Simulation summary

Zr2Zn3Ga [R-3m, #166] by r2SCAN => cell volume V (hexagonal axes, Z = 3) 299.7 Å³
TaNbO5 [Pmc21, #26] by PBE => unit cell volume (Z = 2) 250.0 Å³
β-potassium silyl [Pnma, #62] by r2SCAN => volume of the conventional unit cell 319.8 Å³, number of formula units Z 4
Cu2ScAlCl8 [C2] by PBEsol+D3(BJ)-ATM => volume of the unit cell 549.8 Å³, number of atoms in the cell 24
Ga4Al2Sb2PN3 [Pm, #6] by PBEsol => unit cell volume 218.1 Å³, number of formula units Z 1, volume per atom 18.18 Å³
MgLa2CoCd [P4/mmm, #123] by MACE-MPA-0 (machine-learned potential) => unit cell volume (5 atoms) 141.1 Å³
HfV6Mn2 [C2/m, #12] by PBEsol => unit cell volume (Z = 2) 235.7 Å³
CdHgZn2Se4 [P3m1, #156] by PET-OMAD-S+D3(BJ) (machine-learned potential) => unit cell volume 196.0 Å³, number of atoms in the cell 8